Computed values

Compound & Symmetry & Functional & Remark & Pugh's ratio B/G & v$_{l}$ [km/s] & Shear wave velocity [km/s] & v$_{m}$ [km/s] & Debye temperature [K] & Minimal lattice thermal conductivity (k$_{min}$) [W/mK] \\
\hline
KAl$_{3}$(SO$_{4}$)$_{2}$(OH)$_{6}$ & R$\bar{3}$m & r2SCAN meta-GGA & - & 1.23 & 6.88 & 4.30 & 4.74 & 669 & 1.9 \\
Y$_{3}$MnNi$_{8}$ & R3m & r2SCAN meta-GGA & metallic, and in good metals electrons carry most of the heat & 2.54 & 5.18 & 2.63 & 2.95 & 361 & 0.98 \\
Pr$_{2}$SnS$_{5}$ & Pbam & r2SCAN meta-GGA & - & 2.16 & 4.81 & 2.57 & 2.87 & 303 & 0.70 \\
Ba$_{2}$Sr$_{3}$Au$_{2}$ & C2/m & r2SCAN meta-GGA & metallic, and in good metals electrons carry most of the heat & 1.75 & 2.38 & 1.36 & 1.51 & 129 & 0.23 \\
Y3Cu2Al7 & R-3m & r2SCAN meta-GGA & metallic, and in good metals electrons carry most of the heat & 1.32 & 6.58 & 4.04 & 4.46 & 504 & 1.2 \\
Y$_{2}$Cu$_{4}$AgGa$_{3}$ & P$\bar{4}$m2 & r2SCAN meta-GGA & metallic, and in good metals electrons carry most of the heat & 3.69 & 4.37 & 1.95 & 2.20 & 254 & 0.69 \\
Y$_{3}$IrS$_{2}$ & I4/mmm & r2SCAN meta-GGA & metallic, and in good metals electrons carry most of the heat & 1.96 & 4.82 & 2.65 & 2.96 & 313 & 0.71 \\
Na$_{2}$CoGeO$_{4}$ & Pmn2$_{1}$ & r2SCAN+U & - & 4.97 & 5.18 & 2.06 & 2.34 & 294 & 0.92 \\
CdZnO$_{2}$ & P$\bar{4}$m2 & r2SCAN meta-GGA & - & 5.04 & 5.05 & 2.00 & 2.27 & 281 & 0.87 \\
TaCo$_{2}$Ir & P4/mmm & r2SCAN meta-GGA & metallic, and in good metals electrons carry most of the heat & 1.99 & 5.27 & 2.89 & 3.22 & 408 & 1.1 \\
SrCa$_{3}$Zn & Cm & r2SCAN meta-GGA & metallic, and in good metals electrons carry most of the heat & 1.88 & 3.73 & 2.08 & 2.32 & 205 & 0.39 \\
RbNaO & P4/nmm & r2SCAN meta-GGA & - & 2.26 & 4.06 & 2.14 & 2.40 & 273 & 0.68 \\